Calculated properties

We ran r2SCAN+rVV10 on Cs2MnSnSe4 in Fddd and found that its nearest neighbours (Sn–Se) is 2.53 Å, its nearest neighbours (Mn–Se) is 2.56 Å and its nearest neighbours (Cs–Se) is 3.71 Å. When tetragonal PaP2 in P4/nmm is calculated with r2SCAN, the nearest neighbours (P–P) is 2.73 Å and the nearest neighbours (Pa–P) is 2.81 Å. When monoclinic SrPuO5 in C2/c is calculated with r2SCAN, the nearest neighbours (Pu–O) is 1.83 Å and the nearest neighbours (Sr–O) is 2.50 Å. We ran r2SCAN+rVV10 on monoclinic GdTbCl6 in C2 and found that its nearest neighbours (Tb–Cl) is 2.65 Å and its nearest neighbours (Gd–Cl) is 2.67 Å. We ran r2SCAN on La3Rh3Te4 in I-43d and found that its nearest neighbours (Rh–Te) is 2.76 Å and its nearest neighbours (La–Rh) is 3.05 Å. We ran r2SCAN on orthorhombic Ca3Au5Zn6 in Pmmn and found that its nearest neighbours (Au–Zn) is 2.62 Å, its nearest neighbours (Zn–Zn) is 2.65 Å and its nearest neighbours (Ca–Au) is 3.07 Å. We ran r2SCAN on tetragonal Y2WO6 in P42/mnm and found that its nearest neighbours (W–O) is 1.93 Å and its nearest neighbours (Y–O) is 2.23 Å. We ran r2SCAN on orthorhombic MgAu6Zn5 in Cmmm and found that its nearest neighbours (Au–Zn) is 2.68 Å and its nearest neighbours (Mg–Au) is 2.77 Å. When monoclinic Cs2Cu3ScF12 in C2/m is calculated with r2SCAN, the nearest neighbours (Cu–F) is 1.90 Å, the nearest neighbours (Sc–F) is 1.98 Å and the nearest neighbours (Cs–F) is 3.02 Å. When monoclinic C11H13N5 in C2/c is calculated with r2SCAN+rVV10, the nearest neighbours (H–N) is 1.02 Å, the nearest neighbours (C–H) is 1.08 Å and the nearest neighbours (C–N) is 1.30 Å. When monoclinic BaGa2I4 in C2/m is calculated with r2SCAN+rVV10, the nearest neighbours (Ga–I) is 3.13 Å and the nearest neighbours (Ba–I) is 3.42 Å. When tetragonal Cs2VCl5F in I4mm is calculated with r2SCAN+U+rVV10, the nearest neighbours (V–F) is 1.77 Å, the nearest neighbours (V–Cl) is 2.30 Å and the nearest neighbours (Cs–Cl) is 3.54 Å. When tetragonal ScAgAu in I4mm is calculated with r2SCAN, the nearest neighbours (Sc–Au) is 2.86 Å and the nearest neighbours (Sc–Ag) is 2.89 Å. When CaLaPd5Sn2 in P4/mmm is calculated with r2SCAN, the nearest neighbours (Pd–Sn) is 2.61 Å, the nearest neighbours (La–Pd) is 2.97 Å, the nearest neighbours (Pd–Pd) is 2.97 Å and the nearest neighbours (Ca–Sn) is 3.46 Å. When BaMnSe3 in P21/m is calculated with r2SCAN+rVV10, the nearest neighbours (Mn–Se) is 2.39 Å and the nearest neighbours (Ba–Se) is 3.30 Å. We ran r2SCAN+U+rVV10 on hexagonal Cs3W2Cl9 in P63/mmc and found that its nearest neighbours (W–Cl) is 2.41 Å and its nearest neighbours (Cs–Cl) is 3.57 Å.